According to r²SCAN, GaGeO3 [P-31m] has a ρ_calc of 5.02 g/cm^3, a formation energy with respect to competing phases of 59 meV per atom and a cohesive energy of 4.85 eV atom⁻¹.

According to r2SCAN+rVV10 with HSE06 band edges, an Al monovacancy in AlIn7P8 [F-43m, No. 216] (remark: further charges may be stable) has a FWHM at 300 K of the luminescence from electron capture by a centre of charge -2 of 0.22 eV.

According to GGA-PBEsol, TiFe2Cr [P4/mmm] has a min. optical phonon freq. at Γ (imag. as negative) of 181.1 cm⁻¹.

According to r²SCAN, In2Ti2Mg [P4/mbm, No. 127] (remark: The state that began with all its spins parallel has moments of quite other sizes, and lies 54 meV per spin above this order in r2SCAN, which is far less than in the model. So its spins don't follow the model, and none of these values can be relied on) has an average on-site plus induced spin moment μ_s per Ti of 1.37 μ_B.